Simulation summary

C3 La3 Ru1 [Cmcm] by DFT-r2SCAN → occupied C 2p band center relative to the Fermi level -2.68 eV
FeH2C8O8F12 [P-1] by r2SCAN+U+rVV10 → O 2p orbital occupancy per atom 4.6, band center ε_2p − E_VBM of occupied O states -5.29 eV, F 2p orbital occupancy per atom 5.2, band center ε_2p − E_VBM of occupied F states -6.69 eV
ordered Mg2PtGe0.5Si0.5 [P-6m2] by DFT-r2SCAN → interband ε_2 averaged over 800–2500 nm 12
Al(100)/Ba3TiS5(001) by r2SCAN+rVV10 → d_min (film–substrate) 2.34 Å, interfacial dipole shift 0.685 eV
Ho2 O2 Se1 [P-3m1] by DFT-r2SCAN → mean LO phonon frequency ω_LO 51 meV
Au3 Si1 V12 [Pmmm] by DFT-r2SCAN → V 3d PDOS at E_F (states/eV/V atom) 1.17, Au 5d PDOS at E_F (states/eV/Au atom) 0.19, Si 3p PDOS at E_F (states/eV/Si atom) 0.14
Ca2 O6 W1 Zn1 [I4/m] by DFT-HSE06 → cell volume per atom 12 Å3/atom
B-Ta2O5, point defect Li_{i} by r2SCAN with HSE06 band edges → E(0/+) - E_VBM 4.66 eV, donor ionization energy (0/+) 0.03 eV
ordered Ga0.75Al0.25P [I-42m] by DFT-r2SCAN → root-mean-square displacement of Ga along one axis at 298 K 0.083 Å, root-mean-square displacement of Al along one axis at 298 K 0.082 Å, root-mean-square displacement of P along one axis at 298 K 0.078 Å
Ge6Sb3As [Pm] by r2SCAN+rVV10 → ρ 5.45 g/cm^3, E_compound − E_competing phases 69 meV/atom, E_coh 3.52 eV/atom
C2 La2 N4 O1 [C2/c] by DFT-r2SCAN → formation energy per atom -1.5 eV/atom
CuNpO4 [P21/c] by r2SCAN shifted to the HSE06 gap → n_∞ 2.32, optical permittivity ε_opt 5.38, refractive index at 589 nm 2.44, Δn(λ → ∞) 0.237, birefringence (λ = 589 nm) 0.265, V_d 13
Bi1 Cl6 In1 K2 [R3] by DFT-HSE06 → computed minimum direct band gap 3.081 eV
Ta3 W1(0 1 1) slab [Immm], Ta-terminated, with W beneath and, on the other side, Ta-terminated, with Ta and W beneath by DFT-r2SCAN → average surface energy of the two slab faces 3.03 J/m², mean direction-averaged surface stress (tensile positive) 2.9 N/m
Ca1 Co1 O6 Te1 [P312], neutral point defect Li_{i}, 27-atom supercell, referenced to the pure elements by DFT-PBEsol → E_f -3.5 eV
ZnInGaS4 [I-4] by DFT-r2SCAN → Zn 3d orbital occupancy per atom 10, band center ε_3d − E_VBM of occupied Zn states -5.87 eV, In 5s orbital occupancy per atom 0.9, band center ε_5s − E_VBM of occupied In states -5.97 eV, In 5p orbital occupancy per atom 1.5, Ga 4s orbital occupancy per atom 0.9